CuAuCrO5 [C2/m, no. 12] by r2SCAN+U => unit cell volume (Z = 4) 454.1 Å³
LaYAl2O6 [P4/mmm, no. 123] by MACE-MPA-0 (machine-learned potential) => unit cell volume (Z = 1) 106.9 Å³
CsLiBr2 [P4/mmm] by AM05 => unit cell volume 156.4 Å³, number of formula units Z 1
LaNi2P2 [I4/mmm, no. 139] by PBE => unit cell volume (Z = 2) 155.6 Å³, volume per atom 15.56 Å³
LaThBe4C4 [P4/mmm, no. 123] by r2SCAN => unit cell volume (Z = 1) 106.6 Å³, volume per atom 10.66 Å³
TiPd2In [P4/mmm] by HSE12s => unit cell volume 66.46 Å³, number of atoms in the cell 4
CdHg2Se3 [Cc, no. 9] by r2SCAN => unit cell volume (Z = 4) 706.4 Å³, volume per atom 29.43 Å³
monoclinic celsian barium aluminum silicate by r2SCAN => unit cell volume (Z = 8) 1480 Å³
ZrGeSi4N8 [Pm, no. 6] by PBE => unit cell volume 168.4 Å³, number of formula units Z 1, volume per atom 12.03 Å³
PbZnO2 [P4mm, no. 99] by rVV10 => unit cell volume (Z = 1) 66.37 Å³
MgCdCa8Se10 [P3m1] by PBEsol => unit cell volume 600.5 Å³, number of atoms in the cell 20
delafossite copper tantalum nitride [R-3m, no. 166] by B3LYP => unit cell volume (hexagonal axes, 12 atoms) 153.1 Å³
Sc2YAlSi4O14 [C2, no. 5] by r2SCAN => unit cell volume 499.5 Å³, number of formula units Z 2, volume per atom 11.35 Å³
MgTiN2 [R-3m, no. 166] by PBEsol => unit cell volume (hexagonal axes) 116.0 Å³, number of atoms in the cell 12, volume per atom 9.670 Å³
Co8Ga7Ge5 [P3m1, no. 156] by r2SCAN => unit cell volume 265.4 Å³, number of formula units Z 1
TiNb2Si3Ge3 [C2, no. 5] by SG4 => unit cell volume (18 atoms) 268.1 Å³, volume per atom 14.90 Å³
YZn3 [Pmmn, no. 59] by r2SCAN => unit cell volume (Z = 2) 147.5 Å³
InGaAs2 [Cm, no. 8] by MACE-MPA-0 (machine-learned potential) => unit cell volume 429.1 Å³, number of formula units Z 4
Rb3Mo2Br9 [R3m] by r2SCAN+U+rVV10 => unit cell volume (hexagonal axes, Z = 3) 1339 Å³
NaMgAsO4 [I-4] by HSE06 => unit cell volume (14 atoms) 215.0 Å³
TlAuS2 [Cmcm, no. 63] by PBEsol (remark: doubtful: it relaxed to a cell whose proportions differ from the given one's by over 8%) => unit cell volume (16 atoms) 435.0 Å³
Rb4AgFeF8 [C2/m] by PBEsol (remark: not the ground state) => unit cell volume (28 atoms) 513.0 Å³
YFBr2 [Immm, no. 71] by HSE06+D3(BJ) => unit cell volume (8 atoms) 220.6 Å³
CuAu-ordered AISe by r2SCAN => unit cell volume 112.0 Å³, number of formula units Z 1, volume per atom 28.01 Å³
Ag2PtF6 [R-3, no. 148] by r2SCAN+SOC => unit cell volume (hexagonal axes) 383.8 Å³, number of formula units Z 3
Nb2CP MAX phase by r2SCAN => unit cell volume (8 atoms) 109.3 Å³
Ba4Nd4Cd4OF [I-4, no. 82] by r2SCAN+rVV10 => unit cell volume 915.0 Å³, number of atoms in the cell 28
SrMgSF2 [P4mm] by AM05 => unit cell volume 87.47 Å³, number of atoms in the cell 5
CsTmCdTe3 [Cmcm] by r2SCAN+rVV10 => unit cell volume (24 atoms) 874.6 Å³
Cd3Te2Cl2 [C2/c, no. 15] by r2SCAN+rVV10 => unit cell volume (Z = 4) 842.2 Å³, volume per atom 30.08 Å³
YIr [Pnma] by r2SCAN => unit cell volume (Z = 4) 174.9 Å³
Ti3RuRh2SiP2 [Amm2, no. 38] by r2SCAN+rVV10 => unit cell volume (18 atoms) 248.0 Å³